Computed values

r2SCAN+rVV10 run on LaIn2SnTe4 (space group P2/m), tin-119 Mössbauer spectra finished: Sn isomer shift δ (vs. CaSnO3 or SnO2) = 3.50 mm/s, quadrupole splitting (QS) at the Sn site = -0.30 mm/s, tin electric field gradient (Vzz) = 3.53 ×10²¹ V/m², Sn quadrupolar asymmetry parameter ηQ = 0.47
r²SCAN run on Ni9SnSi2 (space group P4/mmm), tin-119 Mössbauer spectra finished: Sn isomer shift δ (vs. CaSnO3 or SnO2) = 1.45 mm/s, quadrupole splitting (QS) at the Sn site = -0.31 mm/s, tin electric field gradient (Vzz) = 3.72 ×10²¹ V/m², Sn quadrupolar asymmetry parameter ηQ = 0.00
r2SCAN+rVV10 run on SrInSnH (space group P3m1), 119Sn Mössbauer spectrum finished: Sn isomer shift δ (vs. CaSnO3 or SnO2) = 1.87 mm/s, quadrupole splitting (QS) at the Sn site = 0.83 mm/s, tin electric field gradient (Vzz) = -10.0 ×10²¹ V/m², Sn quadrupolar asymmetry parameter ηQ = 0.00
r²SCAN run on Ag9Au2Sn (space group P4/mmm), tin-119 Mössbauer spectra finished: Sn isomer shift δ (vs. CaSnO3 or SnO2) = 2.14 mm/s
r²SCAN run on Li2Mg2NiIrSn2 (space group P-4m2), tin-119 Mössbauer spectra finished: Sn isomer shift δ (vs. CaSnO3 or SnO2) = 1.51 mm/s, quadrupole splitting (QS) at the Sn site = -0.05 mm/s, tin electric field gradient (Vzz) = 0.56 ×10²¹ V/m², Sn quadrupolar asymmetry parameter ηQ = 0.30
r²SCAN run on La2Pd4SnSi3 (space group P-4m2), 119Sn Mössbauer spectrum finished: Sn isomer shift δ (vs. CaSnO3 or SnO2) = 1.76 mm/s, quadrupole splitting (QS) at the Sn site = 1.50 mm/s, tin electric field gradient (Vzz) = -18.1 ×10²¹ V/m², Sn quadrupolar asymmetry parameter ηQ = 0.00
r2SCAN+rVV10 run on SnH3F9 (space group Cc), tin-119 Mössbauer spectra finished: Sn isomer shift δ (vs. CaSnO3 or SnO2) = -0.23 mm/s, quadrupole splitting (QS) at the Sn site = 1.66 mm/s, tin electric field gradient (Vzz) = -18.2 ×10²¹ V/m², Sn quadrupolar asymmetry parameter ηQ = 0.79
r2SCAN+rVV10 run on TiSnS3 (space group P21/m), tin-119 Mössbauer spectra finished: Sn isomer shift δ (vs. CaSnO3 or SnO2) = 3.23 mm/s, quadrupole splitting (QS) at the Sn site = -0.89 mm/s, tin electric field gradient (Vzz) = 9.53 ×10²¹ V/m², Sn quadrupolar asymmetry parameter ηQ = 0.89
r²SCAN run on Ti6SnBi (space group Pm-3), tin-119 Mössbauer spectra finished: Sn isomer shift δ (vs. CaSnO3 or SnO2) = 1.46 mm/s, quadrupole splitting (QS) at the Sn site = 0.00 mm/s
r²SCAN run on NaCeSn (space group P63/mmc), tin-119 Mössbauer spectra finished: Sn isomer shift δ (vs. CaSnO3 or SnO2) = 1.93 mm/s, quadrupole splitting (QS) at the Sn site = 0.30 mm/s, tin electric field gradient (Vzz) = -3.65 ×10²¹ V/m², Sn quadrupolar asymmetry parameter ηQ = 0.03
r²SCAN run on Fe3SnGe2 (space group P6/mmm), tin-119 Mössbauer spectra finished: Sn isomer shift δ (vs. CaSnO3 or SnO2) = 1.96 mm/s, quadrupole splitting (QS) at the Sn site = -3.94 mm/s, tin electric field gradient (Vzz) = 47.6 ×10²¹ V/m², Sn quadrupolar asymmetry parameter ηQ = 0.00
r2SCAN+rVV10 run on AgSn2GeAs4 (space group I-42m), 119Sn Mössbauer spectrum finished: Sn isomer shift δ (vs. CaSnO3 or SnO2) = 2.26 mm/s, quadrupole splitting (QS) at the Sn site = 0.07 mm/s, tin electric field gradient (Vzz) = -0.84 ×10²¹ V/m², Sn quadrupolar asymmetry parameter ηQ = 0.00
r2SCAN+rVV10 run on MnSn2I6 (space group P-31m), tin-119 Mössbauer spectra finished: Sn isomer shift δ (vs. CaSnO3 or SnO2) = 4.05 mm/s, quadrupole splitting (QS) at the Sn site = -0.09 mm/s, tin electric field gradient (Vzz) = 1.07 ×10²¹ V/m², Sn quadrupolar asymmetry parameter ηQ = 0.01
r²SCAN run on Pd8Al2Sn (space group C2/m), tin-119 Mössbauer spectra finished: Sn isomer shift δ (vs. CaSnO3 or SnO2) = 1.55 mm/s, quadrupole splitting (QS) at the Sn site = 0.90 mm/s, tin electric field gradient (Vzz) = -10.8 ×10²¹ V/m², Sn quadrupolar asymmetry parameter ηQ = 0.14